Calculated properties

Task: estimate the the Bethe-Salpeter equation for an X-ray absorption spectrum (on r²SCAN's bands) result for rhombohedral (HF)3(NF3) (R3, #146).
Answer: N K-edge XANES first-peak cross section (BSE) 25.829 Mb